Calculated properties

Task: estimate the r²SCAN+U+rVV10 result for orthorhombic (NH₄)₂VF₅ [Pnma].
Answer: electron density of states mass 31 m_e, effective density of conduction states at 300 K 4.4e+21 per cm³, distance to the next conduction band of its spin 0.00 eV, hole density of states mass 38 m_e, effective density of valence states at 300 K 5.9e+21 per cm³ and distance to the next valence band of its spin 0.00 eV

Q: What does r²SCAN give for monoclinic Ca₆Te₂Se₃ [C2/m]?
A: The volume is 30 Å³/atom.

Task: estimate the MS2 result for tetragonal HfAg [P4/nmm].
Answer: formation energy -0.1 eV/atom

Task: estimate the r²SCAN+rVV10 result for Ca3PBr3 [P21/m].
Answer: electron density of states mass 0.94 m_e, effective density of conduction states at 300 K 2.3e+19 per cm³, distance to the next conduction band 0.57 eV, hole mass 1.2 m_e, hole density of states mass 2.1 m_e and effective density of valence states at 300 K 7.7e+19 per cm³

Q: What does HSE06 on a learned potential's paths give for barium diffusing interstitially in monoclinic Ba₅SrO₆ [C2/m] (ion charge: 2, path: the easiest)?
A: The migration barrier is 0.55 eV.

Task: estimate the r²SCAN+rVV10 shifted to the HSE06 gap result for monoclinic C₆H₆N₂O₂S [P2₁/c].
Answer: refractive index at long wavelengths 1.79, electronic permittivity 3.20, refractive index at 589 nm 1.84, birefringence at long wavelengths 0.187, birefringence at 589 nm 0.203 and Abbe number 23

Q: What does r²SCAN, against HSE06's band edges give for an oxygen vacancy defect in alpha-quartz-type gallium orthoarsenate?
A: The defect's donor level, below the conduction-band bottom is 2.95 eV and the defect's deepest level, from the nearer band edge is 2.46 eV.

Task: estimate the r²SCAN result for rhombohedral Na₃MnCr₃S₈ [R-3m].
Answer: shear modulus 36.3 GPa, Young's modulus 89.6 GPa, Poisson ratio 0.23, density 3.16 g/cm³, hydrostatic bulk modulus 53.8 GPa and universal anisotropy index 0.93

Q: What does r²SCAN give for Hf₂AlN MAX phase?
A: The elastic constant (C11) is 322 GPa, the elastic constant (C12) is 80.5 GPa, the elastic constant (C13) is 101 GPa, the elastic constant (C33) is 288 GPa and the elastic constant (C44) is 134 GPa.

Q: What does r²SCAN give for tetragonal scandium oxyorthosilicate [I4₁/amd]?
A: The electron Frohlich coupling is 2.48, the electron polaron binding is 214 meV, the electron polaron mass is 1.3 m_e, the hole Frohlich coupling is 3.86, the hole polaron binding is 340 meV and the hole polaron mass is 4.8 m_e.

Task: estimate the HSE06+SOC result for holes in cubic double perovskite barium zinc tungstate.
Answer: Seebeck coefficient at 300 K (doping 1e+18 per cm³) 776 μV/K, Seebeck coefficient at 300 K (doping 1e+19 per cm³) 578 μV/K, Seebeck coefficient at 300 K (doping 1e+20 per cm³) 382 μV/K and Seebeck coefficient at 300 K (doping 1e+21 per cm³) 196 μV/K

Task: estimate the r²SCAN+U shifted to the HSE06 gap result for trigonal InAlVF₆ [P312].
Answer: refractive index at long wavelengths 1.57, electronic permittivity 2.46, refractive index at 589 nm 1.60, birefringence at long wavelengths 0.017, birefringence at 589 nm 0.022 and Abbe number 28